Calculated properties

| formula | space group | theory | remark | result |
|---|---|---|---|---|
| tetragonal BPSi2 | I-42d, No. 122 | r2SCAN+rVV10 | - | volume of the unit cell (Z = 4) 242.1 Å³ |
| tetragonal Al2GeMgN4 | I-42m, No. 121 | r²SCAN | - | volume of the unit cell 176.6 Å³; number of atoms in the cell 16 |
| monoclinic GaO6Os2 | P21/c, No. 14 | r²SCAN | - | volume of the unit cell (Z = 2) 188.6 Å³ |
| 2H-CSi | P63mc, No. 186 | r²SCAN | - | volume of the unit cell 41.36 Å³; number of formula units Z 2 |
| rhombohedral SiTeY2 | R3m, No. 160 | r2SCAN+rVV10 | - | volume of the unit cell (hexagonal axes, 12 atoms) 330.7 Å³; volume per atom 27.56 Å³ |
| rhombohedral Ir5Rh3S2Sb8Se6 | R3, No. 146 | r²SCAN | - | volume of the unit cell (hexagonal axes) 1424 Å³; number of atoms in the cell 72 |
| tetragonal N2O5Zr4 | I4cm, No. 108 | r2SCAN+rVV10 | - | volume of the unit cell 1045 Å³; number of atoms in the cell 88 |
| orthorhombic BiSbSiZn | I212121, No. 24 | r²SCAN | - | volume of the unit cell (Z = 4) 460.8 Å³ |
| orthorhombic Ag2HgPbS2Se2 | Fmm2, No. 42 | HSE12s | - | volume of the unit cell (Z = 4) 872.4 Å³ |
| tetragonal InN3Sc2 | I4/mmm, No. 139 | PET-OMAD-S (machine-learned potential) | - | volume of the unit cell 139.6 Å³; number of atoms in the cell 12; volume per atom 11.64 Å³ |
| orthorhombic Al2CuTh | Cmcm, No. 63 | r²SCAN | - | volume of the unit cell 318.7 Å³; number of atoms in the cell 16 |
| tetragonal Ga5P4Sb | I-4m2, No. 119 | PET-OMAD-S (machine-learned potential) | - | volume of the unit cell 431.7 Å³; number of formula units Z 2 |
| orthorhombic Br5CsMgRb2 | Immm, No. 71 | PET-OMat-S (machine-learned potential) | - | volume of the unit cell 699.6 Å³; number of atoms in the cell 18 |
| cubic C4Ta3Ti | Pm-3m, No. 221 | rSCAN | - | volume of the unit cell (Z = 1) 86.98 Å³ |
| NaFe5O8 | F-43m | r2SCAN+U | - | volume of the unit cell (56 atoms) 623.3 Å³ |
| orthorhombic AlCo6Mn5 | Cmmm, No. 65 | r²SCAN | - | volume of the unit cell 273.8 Å³; number of formula units Z 2 |
| W3Mo5 | C2/m | EAM (force field) | - | volume of the unit cell (16 atoms) 252.7 Å³ |
| cubic GeSc | Fm-3m, No. 225 | LDA | - | volume of the unit cell 156.6 Å³; number of atoms in the cell 8 |
| cubic Ni2Si | Fm-3m, No. 225 | GFN1-xTB (tight binding) | - | volume of the unit cell (Z = 4) 169.8 Å³ |
| cubic InS | Fm-3m, No. 225 | r²SCAN | - | volume of the unit cell 179.0 Å³; number of atoms in the cell 8 |
| tetragonal Cu5GeZn2 | I4/mmm, No. 139 | r²SCAN | - | volume of the unit cell 198.4 Å³; number of formula units Z 2 |
| monoclinic Ba2LaO6Sb | C2/m, No. 12 | r²SCAN | - | volume of the unit cell (20 atoms) 323.2 Å³ |
| tetragonal AgInMg5 | P4/mmm, No. 123 | r²SCAN | - | volume of the unit cell (Z = 1) 153.3 Å³ |
| rhombohedral Cl3CsGe | - | PET-MAD-S 1.6+D3(BJ) (machine-learned potential) | - | volume of the unit cell (hexagonal axes) 469.6 Å³; number of formula units Z 3 |
| monoclinic CaO4Ru2S2 | C2, No. 5 | MACE-MPA-0 (machine-learned potential) | doubtful: it relaxed to a cell whose proportions differ from the given one's by over 8% | volume of the unit cell 272.4 Å³; number of atoms in the cell 18; volume per atom 15.13 Å³ |
| orthorhombic Fe5GeMn6 | Immm, No. 71 | r²SCAN | - | volume of the unit cell (Z = 2) 323.8 Å³; volume per atom 13.49 Å³ |
| orthorhombic Cu2HgS2Se2Si | Fmm2, No. 42 | HSE | - | volume of the unit cell (32 atoms) 676.2 Å³ |
| corundum-type Mg4Nb2O9 | - | r2SCAN+D4 | - | volume of the unit cell (Z = 2) 320.4 Å³; volume per atom 10.68 Å³ |
| tetragonal Nb5W | P4/mmm, No. 123 | GGA-PBEsol | - | volume of the unit cell (Z = 1) 102.7 Å³; volume per atom 17.12 Å³ |
| SO2 | P212121 | r2SCAN+D4 | - | volume of the unit cell (Z = 4) 207.3 Å³; volume per atom 17.28 Å³ |
| orthorhombic Cu3MoN4 | Pmn21, No. 31 | HISS | - | volume of the unit cell (Z = 2) 178.7 Å³ |
| monoclinic O12Ru2Tb5 | C2/m, No. 12 | r²SCAN | - | volume of the unit cell 503.1 Å³; number of formula units Z 2; volume per atom 13.24 Å³ |